Computed values

We ran r2SCAN on monoclinic CmPN3 [No. 4] and found that its average Bader volume of Cm is 17.8 Å³, its average Bader volume of P is 3.6 Å³ and its average Bader volume of N is 14.9 Å³.
When cubic InPt4Sr [No. 216] is calculated with r2SCAN, the average Bader volume of Sr is 15.7 Å³, the average Bader volume of Pt is 19.8 Å³ and the average Bader volume of In is 18.8 Å³.
We ran r²SCAN+rVV10 on orthorhombic Cl4CsLiNa2 [No. 63] and found that its average Bader volume of Cs is 36.0 Å³, its average Bader volume of Na is 9.5 Å³, its average Bader volume of Li is 3.4 Å³ and its average Bader volume of Cl is 35.8 Å³.
We ran r2SCAN on tetragonal Cr2MoPt9 [No. 123] and found that its average Bader volume of Mo is 12.1 Å³, its average Bader volume of Cr is 9.7 Å³ and its average Bader volume of Pt is 16.5 Å³.
We ran r2SCAN on orthorhombic ErGa4Ni [No. 63] and found that its average Bader volume of Er is 15.9 Å³, its average Bader volume of Ni is 14.4 Å³ and its average Bader volume of Ga is 17.2 Å³.
When orthorhombic Co2PSn [No. 59] is calculated with r2SCAN, the average Bader volume of Co is 11.3 Å³, the average Bader volume of Sn is 18.7 Å³ and the average Bader volume of P is 13.8 Å³.
When TlCrTe2 [P-3m1] is calculated with r²SCAN+rVV10, the average Bader volume of Tl is 30.9 Å³, the average Bader volume of Cr is 12.5 Å³ and the average Bader volume of Te is 35.1 Å³.
When Sc4PdCu3 [P4/mmm] is calculated with r2SCAN, the average Bader volume of Sc is 11.4 Å³, the average Bader volume of Pd is 24.9 Å³ and the average Bader volume of Cu is 22.3 Å³.
We ran r2SCAN on tetragonal Cu6ScSi2 [No. 123] and found that its average Bader volume of Sc is 11.3 Å³, its average Bader volume of Cu is 12.4 Å³ and its average Bader volume of Si is 16.4 Å³.
When orthorhombic BaBi3Cu [No. 31] is calculated with r²SCAN+rVV10, the average Bader volume of Ba is 27.8 Å³, the average Bader volume of Cu is 17.7 Å³ and the average Bader volume of Bi is 35.3 Å³.
We ran r2SCAN on orthorhombic Cs4H10Mg3 [No. 64] and found that its average Bader volume of Cs is 37.5 Å³, its average Bader volume of Mg is 6.0 Å³ and its average Bader volume of H is 14.6 Å³.
We ran r2SCAN on rhombohedral Rh4ScZn3 [No. 166] and found that its average Bader volume of Sc is 9.2 Å³, its average Bader volume of Rh is 17.4 Å³ and its average Bader volume of Zn is 11.1 Å³.
When monoclinic CaO7Si2V [No. 5] is calculated with r²SCAN+U, the average Bader volume of Ca is 11.5 Å³, the average Bader volume of V is 7.0 Å³, the average Bader volume of Si is 2.8 Å³ and the average Bader volume of O is 14.2 Å³.
When tetragonal Cu3Zr2 [No. 129] is calculated with r2SCAN, the average Bader volume of Zr is 15.9 Å³ and the average Bader volume of Cu is 16.0 Å³.
We ran r2SCAN on monoclinic InPd2Sb [No. 14] and found that its average Bader volume of Pd is 19.1 Å³, its average Bader volume of In is 18.7 Å³ and its average Bader volume of Sb is 21.2 Å³.
When tetragonal GaPtRhTi [No. 119] is calculated with r2SCAN, the average Bader volume of Ti is 9.1 Å³, the average Bader volume of Rh is 17.0 Å³, the average Bader volume of Pt is 19.6 Å³ and the average Bader volume of Ga is 12.1 Å³.